Computed values

PET-OMAD-S (machine-learned potential) run on GeSi3 [Fmm2] finished: unit-cell volume = 348.2 Å³, number of formula units Z = 4
AM05 run on BaAu2Sn2 [I4/mmm] (remark: doubtful: it relaxed to a cell whose proportions differ from the given one's by over 8%) finished: cell volume V = 262.8 Å³, number of formula units Z = 2, volume per atom = 26.28 Å³
SOGGA run on BaCa2Zn2 [Cmmm] finished: volume of the conventional unit cell = 317.0 Å³, number of atoms in the cell = 10, volume per atom = 31.70 Å³
DFT (LDA) run on B1 YN finished: unit cell volume = 112.0 Å³, number of atoms in the cell = 8
DFT-PBEsol run on Zr3VC3N [R3m] finished: cell volume V (hexagonal axes) = 275.5 Å³, number of formula units Z = 3
DFT-PBEsol run on FePt [Pm-3m] (remark: not the ground state) finished: cell volume = 27.29 Å³, number of atoms in the cell = 2, volume per atom = 13.65 Å³
rSCAN run on B5AlN4P2 [R3] finished: unit cell volume (hexagonal axes, Z = 3) = 320.4 Å³
DFT-r2SCAN run on Pu2C3-type Y2C3 finished: volume of the conventional unit cell (40 atoms) = 560.1 Å³